Calculations on ordered Sn1.5Ge1.5C2 (R3m, no. 160) with HSE06 yield a unit cell volume (hexagonal axes, 30 atoms) of 508.3 Å³.

Calculations on Zn3SeTe2 (C222) with r2SCAN yield a conventional cell volume (Z = 2) of 289.5 Å³.